Computed values

Calculations on monoclinic Pt2Pd2Ni5 in C2/m with PBEsol yield a unit cell volume of 224.4 Å³ and a number of formula units Z of 2.
With HSE06+D3, we obtain for rhombohedral Ni6O5F2 in R-3m a unit cell volume (hexagonal axes, 39 atoms) of 371.7 Å³.
Calculations on tetragonal MnFeAl4 in P4/mmm with PBEsol yield a unit cell volume of 76.38 Å³, a number of formula units Z of 1 and a volume per atom of 12.73 Å³.
With PBE, we obtain for monoclinic ordered AlP0.75Sb0.25 in Cm a unit cell volume of 366.6 Å³ and a number of atoms in the cell of 16.
Calculations on orthorhombic Mn2FePtNi12 in Pmmm with MACE-MPA-0 (machine-learned potential) yield a unit cell volume (16 atoms) of 185.0 Å³.
With r2SCAN, we obtain for hexagonal Ta3AsS3 in P6_3/m a unit cell volume (14 atoms) of 279.0 Å³.
Calculations on orthorhombic Al3Sb2As in Cmcm with PBEsol yield a unit cell volume (24 atoms) of 514.5 Å³ and a volume per atom of 21.44 Å³.
Calculations on rhombohedral La2MnH7 in R-3m with r2SCAN yield a unit cell volume (hexagonal axes, 30 atoms) of 435.9 Å³ and a volume per atom of 14.53 Å³.
With PBEsol, we obtain for trigonal In5ScN6 in P31m a unit cell volume (12 atoms) of 183.0 Å³.
Calculations on hexagonal HfSe in P6_3/mmc with MS-PBEl yield a unit cell volume (Z = 2) of 75.79 Å³ and a volume per atom of 18.95 Å³.
Calculations on Lu2CuAlO5 in P-6m2 with r2SCAN yield a unit cell volume (9 atoms) of 114.0 Å³.
Calculations on hcp Pd in P6_3/mmc with PBEsol yield a unit cell volume of 29.24 Å³ and a number of atoms in the cell of 2.
With PET-OMAD-S (machine-learned potential), we obtain for orthorhombic SnAsGe2 in Pmm2 a unit cell volume (4 atoms) of 83.48 Å³.
With PET-MAD-S 1.6 (machine-learned potential), we obtain for tetragonal Mg3Au4Al in I4/mmm a unit cell volume (16 atoms) of 274.3 Å³.
Calculations on monoclinic ordered Mg0.2Zn0.8Ag in C2/m with r2SCAN yield a unit cell volume (40 atoms) of 652.8 Å³.
With r2SCAN, we obtain for hexagonal CaMn3Pt2 in P6/mmm a unit cell volume of 112.0 Å³ and a number of atoms in the cell of 6.
With PBEsol, we obtain for rhombohedral NaNbO3 in R3c a unit cell volume (hexagonal axes, Z = 6) of 357.6 Å³.
With PBEsol, we obtain for hexagonal MoP a unit cell volume (2 atoms) of 28.30 Å³ and a volume per atom of 14.15 Å³.
Calculations on orthorhombic NiSi in Pmmn with PBEsol yield a unit cell volume of 45.23 Å³, a number of atoms in the cell of 4 and a volume per atom of 11.31 Å³.
Calculations on monoclinic ZnMoO3 in C2/c with r2SCAN+U yield a unit cell volume (20 atoms) of 223.0 Å³.
With r2SCAN, we obtain for monoclinic Re2O7 in P2_1/c a unit cell volume of 549.7 Å³, a number of formula units Z of 4 and a volume per atom of 15.27 Å³.
Calculations on monoclinic BiSbSSe2 in Pm with r2SCAN+D3(BJ)+SOC yield a unit cell volume of 270.4 Å³ and a number of formula units Z of 2.
Calculations on trigonal InGa4AlN6 in P3m1 with PET-MAD-S 1.6 (machine-learned potential) yield a unit cell volume (Z = 1) of 142.4 Å³.
With r2SCAN, we obtain for triclinic Sc5C2Cl9 in P-1 a unit cell volume (32 atoms) of 736.6 Å³.